Calculated properties

Q: What does r²SCAN give for LaScGa6 [P4/mmm]?
A: The enthalpy of formation is -0.5 eV per atom.